| Compound | Space group | Case | Method | Charge-carrier drift mobility μ at a temperature of 300 K [cm²/(V s)] | Density-of-states-weighted mobility at 300 K [cm²/(V s)] | Diffusivity D (T = 300 K) [cm²/s] | τm(300 K) [fs] | Acoustic-mode share of the electrical resistance to the nearest 5 per cent | Conductivity effective mass m*c at T = 300 K [m_0] |
|---|---|---|---|---|---|---|---|---|---|
| ZnCd3Te4 | #215 | conduction-band electrons | PBEsol on HSE06 bands + SOC | 1400 | 46 | 36 | 86 | 0.00 | 0.11 |